r2SCAN+rVV10 gives the AgLaOS(001)/tetragonal BaTiO3(100) interface, lattice match 2 a work of interfacial separation of 1.30 J/m2, a minimum distance across the interface d_min of 2.21 Å and an interface dipole potential step ΔV of 2.06 eV. r2SCAN+rVV10 predicts that the ZrGe2(010)/HfS2(0001) interface (remark: this method failed a lab check: work of separation) has a work of interfacial separation of 1.25 J/m2. r2SCAN+rVV10 predicts that the CuAl2(101)/WC(10-11) interface has a work of interfacial separation of 3.47 J/m2, a minimum distance across the interface d_min of 2.06 Å and a work function difference (film minus the substrate) of 0.46 eV. r2SCAN+rVV10 predicts that CoAl(110) on Ta-ended Ta2N(10−11) (ε-Fe2N structure) has a work of separation (WoS) of 4.12 J/m2, a W_adh (upper limit 2 × metal surface energy) of 4.12 J/m2 and an equilibrium interface separation d_eq of 1.88 Å. r2SCAN+rVV10 gives the NaLuS2(0001)/InS(010) interface a work of interfacial separation of 0.30 J/m2, a minimum distance across the interface d_min of 2.89 Å and an interface dipole potential step ΔV of -1.70 eV. r2SCAN+rVV10 gives the CdSnAs2(110)/InGaAs2(100) [zincblende (110)] interface a work of interfacial separation of 1.42 J/m2, a minimum distance across the interface d_min of 2.43 Å and an interface dipole potential step ΔV of -0.143 eV. r2SCAN+rVV10 gives the GaP(110)/La2Zr2O7(110) interface a work of interfacial separation of 0.888 J/m2, a minimum distance across the interface d_min of 1.92 Å and an interface dipole potential step ΔV of 1.79 eV. r2SCAN+rVV10 gives P-4m2 Ga2AsP(112) [zincblende (110)] on Fm-3m PbSe(110) a work of interfacial separation of 0.40 J/m2, a minimum distance across the interface d_min of 2.50 Å and an interface dipole potential step ΔV of 0.58 eV. r2SCAN+rVV10 predicts that P42/nmc ZrO2(100) on I23 Bi12SiO20(110) has a work of interfacial separation of 1.43 J/m2, a minimum distance across the interface d_min of 2.13 Å and an interface dipole potential step ΔV of -0.0961 eV. r2SCAN+rVV10 predicts that the SrMg2Sb2(10-11)/La2SiO5(010) interface has a work of interfacial separation of 0.82 J/m2, a minimum distance across the interface d_min of 2.00 Å and an interface dipole potential step ΔV of 0.64 eV. r2SCAN+rVV10 predicts that F-43m NiMnSb(111) on P4/mmm MnPt(110) has a work of interfacial separation of 3.21 J/m2, a minimum distance across the interface d_min of 2.44 Å and a work function difference (film minus the substrate) of -0.56 eV. r2SCAN+rVV10 gives the BaTe(100)/SrZrN2(10-14) interface a work of interfacial separation of 0.584 J/m2, a minimum distance across the interface d_min of 2.94 Å and an interface dipole potential step ΔV of 0.630 eV. r2SCAN+rVV10 gives the V2O5(001)/ZnCl2(100) interface a work of interfacial separation of 0.218 J/m2, a minimum distance across the interface d_min of 2.03 Å and an interface dipole potential step ΔV of -0.438 eV. r2SCAN+rVV10 predicts that the ScSi(010)/monoclinic Ga2O3(100) interface (remark: this method failed a lab check: work of separation) has a work of interfacial separation of 1.26 J/m2. r2SCAN+rVV10 gives Au(111) bonded to N-terminated ε-Fe2N-type Ta2N(11−21) a work of separation (WoS) of 1.58 J/m2, a W_adh (upper limit 2 × metal surface energy) of 1.58 J/m2 and an equilibrium interface separation d_eq of 1.91 Å. r2SCAN+rVV10 predicts that the W2B(001)/LaMg(100) interface has a work of interfacial separation of 3.12 J/m2, a minimum distance across the interface d_min of 3.00 Å and a work function difference (film minus the substrate) of 2.61 eV. r2SCAN+rVV10 predicts that the Sr3V2O8(01-15)/Ba3V2O8(01-15) interface, lattice match 2 has a work of interfacial separation of 1.64 J/m2, a minimum distance across the interface d_min of 2.47 Å and an interface dipole potential step ΔV of 0.0128 eV. r2SCAN+rVV10 predicts that the Lu(10-11)/ZrN(100) interface has a work of interfacial separation of 2.77 J/m2, a minimum distance across the interface d_min of 2.33 Å and a work function difference (film minus the substrate) of 1.34 eV. r2SCAN+rVV10 predicts that the InP(110)/cubic ZrO2(110) interface has a work of interfacial separation of 0.78 J/m2, a minimum distance across the interface d_min of 2.08 Å and an interface dipole potential step ΔV of 1.74 eV. r2SCAN+rVV10 predicts that the ScAs(100)/TbAs(100) interface has a work of interfacial separation of 0.66 J/m2, a minimum distance across the interface d_min of 2.93 Å and a work function difference (film minus the substrate) of 0.37 eV. r2SCAN+rVV10 predicts that the CoSi(110)/ZnSnSb2(110) interface (remark: this method failed a lab check: work of separation) has a work of interfacial separation of 1.48 J/m2. r2SCAN+rVV10 gives the ZnTe(100)/BaZrO3(100) interface, lattice match 2 a work of interfacial separation of 1.03 J/m2, a minimum distance across the interface d_min of 1.93 Å and an interface dipole potential step ΔV of 1.06 eV. r2SCAN+rVV10 predicts that the NbRh3(110)/rhombohedral LaAlO3(10-14) interface (remark: this method failed a lab check: work of separation) has a work of interfacial separation of 2.39 J/m2. r2SCAN+rVV10 predicts that the BP(110)/TmOI(001) interface has a work of interfacial separation of 0.21 J/m2, a minimum distance across the interface d_min of 3.77 Å and an interface dipole potential step ΔV of 0.10 eV. r2SCAN+rVV10 gives the Y2BiO2(001)/MgTe(11-20) interface, lattice match 3 (remark: this method failed a lab check: work of separation) a work of interfacial separation of 1.45 J/m2. r2SCAN+rVV10 predicts that the Al(110)/SrMoO4(112) interface, lattice match 4 (remark: this method failed a lab check: work of separation) has a work of interfacial separation of 0.751 J/m2. r2SCAN+rVV10 gives the Pd20Te7(10-11)/NiSi(111) interface a work of interfacial separation of 3.39 J/m2, a minimum distance across the interface d_min of 2.32 Å and a work function difference (film minus the substrate) of 0.08 eV. r2SCAN+rVV10 gives Fddd RuGa2(001) on R-3m KPrTe2(0001) a work of interfacial separation of 0.33 J/m2, a minimum distance across the interface d_min of 3.23 Å and an interface dipole potential step ΔV of 2.09 eV. r2SCAN+rVV10 gives the LuPd(111)/CoPt(101) interface a work of interfacial separation of 3.23 J/m2, a minimum distance across the interface d_min of 2.62 Å and a work function difference (film minus the substrate) of -1.18 eV. r2SCAN+rVV10 gives the trigonal GeO2(10-10)/ScAlN2(100) [wurtzite (11-20)] interface a work of interfacial separation of 3.25 J/m2, a minimum distance across the interface d_min of 1.78 Å and an interface dipole potential step ΔV of 0.881 eV. r2SCAN+rVV10 gives the NiSi2(110)/PbSe(110) interface (remark: this method failed a lab check: work of separation) a work of interfacial separation of 0.801 J/m2. r2SCAN+rVV10 gives Na(110) bonded to anti-CdI2-type Ta2C(0001) a work of separation (WoS) of 1.50 J/m2, a W_adh (upper limit 2 × metal surface energy) of 0.526 J/m2, an equilibrium wetting angle θ_eq of 0 deg and an equilibrium interface separation d_eq of 2.87 Å.